First-principles data

Within r2SCAN, LaMn4As12 (Im-3) is found to have an energy above the convex hull of 85 meV atom⁻¹, a crystal binding energy relative to isolated atoms of 3.36 eV atom⁻¹, a DOS at E_F of 0.40 per eV per atom, a bare electronic specific heat coefficient γ of 16.1 mJ/(mol K²) and a mass density of 6.40 g/cm³.